| compound | space group | system | method | remark | E_f [eV per atom] |
|---|---|---|---|---|---|
| tetragonal Zn₂KO₂ | I4/mmm | - | r2SCAN | - | -1.05 |
| monoclinic Au₃SbSe₄ | C2/c | NM calculation | r²SCAN+rVV10 | - | -0.12 |
| monoclinic GaMn₄Ge | P2/m | - | r2SCAN | - | -0.15 |
| tetragonal PbHgCuAgSe₄ | I-4 | - | HSE06 | doubtful: it includes the strain energy of another functional's geometry | -0.26 |